Formula  Space group  Case  Theory  Remark  Result
Sr3(BO3)P  P63/mmc  O on P's site  HSE  -  donor level (+/0) above Ev 1.72 eV; donor level (+/0) below Ec 1.19 eV; acceptor level (0/−) above Ev 2.49 eV; acceptor level (0/−) below Ec 0.42 eV
andalusite-type Al2GeO5  -  V(O), site 4g at 0.07 0.14 0  r²SCAN with HSE06 band edges  further charges may be stable; The perfect crystal gains by a distortion that a defect or a carrier set off in another calculation, so it is probably unstable at 0 K, and these numbers are for the undistorted form  double donor level (2+/+) above Ev 2.47 eV; double donor level (2+/+) below Ec 3.23 eV; donor level (+/0) above Ev 2.65 eV; donor level (+/0) below Ec 3.05 eV